At the r2SCAN level, La1 Mg4 in I4/m shows a reflectance at 450 nm of 66 %, a reflectance at 550 nm of 73 %, a reflectance at 633 nm of 70 % and a reflectance at 650 nm of 69 %.
At the PBE0 level, Al1 B5 N4 P2 in R3 (-1% equibiaxial strain in (0001)) shows a theoretical band gap of 3.88 eV.
According to r²SCAN + spin-orbit coupling, hole transport in Cd1 Cu2 Ge1 Se1 Te3 in Cm (remark: The undoped crystal's own electrons and holes change the coefficient by 10 μV/K or more up to 10¹⁹ per cm³ at 300 K, up to 10²⁰ at 600 K and up to 10²⁰ at 900 K, and the second set's often at heavier doping and lower temperature too. Those values, of which some even have their sign reversed, hang on the gap, and on giving electrons and holes the same relaxation time. r2SCAN usually makes a gap too narrow. HSE06 gives these bands a gap of 0.52 eV) has a (PF/τ)_max (300 K) of 5.5 ×10¹⁰ W/(m K² s), a (PF/τ)_max (600 K) of 22 ×10¹⁰ W/(m K² s) and a (PF/τ)_max (900 K) of 43 ×10¹⁰ W/(m K² s).
According to HSE06, F2 Na9 O20 Si4 U3 in P2/m has a largest sphere-integrated U moment magnitude of 0.78 Bohr magnetons.